First-principles data

| Formula | Symmetry | Functional | Logarithmic derivative of the magnetic moment with respect to volume | Bulk modulus [GPa] |
|---|---|---|---|---|
| europium copper zinc phosphide Eu3Cu2Zn2P4 | P-3m1 | r2SCAN | 0.02 | 75.3 |